Calculated properties

According to DFT-PBE, Ge3Si5 [Cm] has a unit cell volume of 346.8 Å³, a number of formula units Z of 2 and a volume per atom of 21.67 Å³.
At the r2SCAN+rVV10 level, Se2Ti [No. 167] shows a unit cell volume (hexagonal axes) of 2921 Å³ and a number of atoms in the cell of 126.
At the EAM (force field) level, Al10TaW [No. 149] shows a unit cell volume (12 atoms) of 202.2 Å³.
At the DFT-r2SCAN level, CoAlSi [F-43m] shows a unit cell volume (12 atoms) of 162.2 Å³.
According to PET-OMAD-S (machine-learned potential), CPbV3 [No. 63] has a unit cell volume of 279.5 Å³ and a number of atoms in the cell of 20.
At the DFT-r2SCAN level, Ge5Si2Sn [No. 25] shows a unit cell volume (8 atoms) of 187.6 Å³.
At the DFT-HSE06 level, Mn5O13Sr5 [No. 83] shows a unit cell volume of 281.1 Å³, a number of formula units Z of 1 and a volume per atom of 12.22 Å³.
According to MACE-MPA-0 (machine-learned potential), F6Li2Sn [No. 150] has a unit cell volume (27 atoms) of 331.6 Å³ and a volume per atom of 12.28 Å³.